Within GGA-PBEsol, ScZr2N3 [Immm] is found to have a magnetic moment of 0.00 μB/formula unit.

Within r2SCAN+rVV10, CsNb3O6 [R-3] is found to have a magnetic moment of 0.00 μB/formula unit.

Within r²SCAN, V8BC13H13Se16 [P3] (remark: the magnetic order is undecided) is found to have a magnetic moment of 8.70 μB/formula unit.

LaCoZn6 [P4/mmm] was studied in r²SCAN (remark: not the ground state; doubtful), where its magnetic moment equals 1.73 μB/formula unit.

ZnB2O4 [R-3] was studied in r²SCAN, where its magnetic moment equals 0.00 μB/formula unit.

Within r²SCAN, PdHgCd2 [I4/mmm] is found to have a magnetic moment of 0.00 μB/formula unit.

Ni2Ga2Ge [P-3m1] was studied in r²SCAN, where its magnetic moment equals 0.00 μB/formula unit.

Within GGA-PBEsol, PrLuSe3 [Cmcm] (remark: other calculations of this phase find no net moment) is found to have a magnetic moment of 2.0 μB/formula unit.

NaAlSi [P6_3/mmc] was studied in GGA-PBE, where its magnetic moment equals 0.00 μB/formula unit.

K4Na2Co2O5 [P4_2/mnm] was studied in PBE+U, where its magnetic moment equals 0.00 μB/formula unit.

Within r2SCAN+U, TlNiCo3O8 [C2/m] is found to have a magnetic moment of 0.00 μB/formula unit.

Within r2SCAN+rVV10, In3Br4 [Pm-3m] is found to have a magnetic moment of 0.00 μB/formula unit.

Within GGA-PBE, NiTi2S4 [C2/m] is found to have a magnetic moment of 0.00 μB/formula unit.

Within r2SCAN+rVV10, HgZn4TeSe4 [I-4m2] is found to have a magnetic moment of 0.00 μB/formula unit.

CoPtAs [F-43m] was studied in HSEsol (remark: another spin order may be lower), where its magnetic moment equals 1.46 μB/formula unit.

La10Ga3Bi3 [P-62m] was studied in r²SCAN, where its magnetic moment equals 0.00 μB/formula unit.

Zn3MoO4 [P-4m2] was studied in r2SCAN+U, where its magnetic moment equals 0.00 μB/formula unit.

PtNiCu2 [P4mm] was studied in HSE (remark: doubtful; another spin order may be lower), where its magnetic moment equals 1.28 μB/formula unit.

paraelectric LiTaO3 was studied in r2SCAN+U, where its magnetic moment equals 0.00 μB/formula unit.

Nb36Ga17SiC18 [P-6m2] was studied in r²SCAN, where its magnetic moment equals 0.00 μB/formula unit.

CaTh2N2Se2 [R-3m] was studied in r²SCAN, where its magnetic moment equals 0.00 μB/formula unit.

Within r²SCAN, YAlTe3 [Ama2] is found to have a magnetic moment of 0.00 μB/formula unit.

Mn4Pd5 [I4/mmm] was studied in r²SCAN (remark: not the ground state), where its magnetic moment equals 18.32 μB/formula unit.

NaAcS2 [I4_1/amd] was studied in r²SCAN, where its magnetic moment equals 0.00 μB/formula unit.